{"compound": "tetragonal Y2Rh5ZnB2", "space_group": "P4/mbm", "method": "DFT (r2SCAN)", "conventional cell volume (20 atoms) [Å³]": 282.4, "volume per atom [Å³]": 14.12}
{"compound": "tetragonal YLuPAsO8", "space_group": "I-4m2", "method": "DFT (PBEsol)", "conventional cell volume [Å³]": 293.2, "number of formula units Z": 2}
{"compound": "monoclinic Pb3O4", "space_group": "P21/c", "method": "r2SCAN+rVV10", "conventional cell volume (14 atoms) [Å³]": 256.1}
{"compound": "orthorhombic Sc2CoPt3Ag2", "space_group": "Fmmm", "method": "r2SCAN+rVV10", "conventional cell volume [Å³]": 505.6, "number of formula units Z": 4}
{"compound": "orthorhombic Ba2CuS3", "space_group": "Immm", "method": "MS-B86bl", "conventional cell volume (12 atoms) [Å³]": 329.8}
{"compound": "rhombohedral Y6Se3S2", "space_group": "R-3m", "method": "DFT (r2SCAN)", "conventional cell volume (hexagonal axes, Z = 3) [Å³]": 796.9}
{"compound": "cubic Fe6Si2H", "space_group": "Fm-3m", "method": "DFT (r2SCAN)", "conventional cell volume [Å³]": 382.3, "number of formula units Z": 4}
{"compound": "tetragonal MgZnO2", "space_group": "P4/mmm", "method": "PET-OMat-S (machine-learned potential)", "conventional cell volume [Å³]": 39.77, "number of atoms in the cell": 4, "volume per atom [Å³]": 9.942}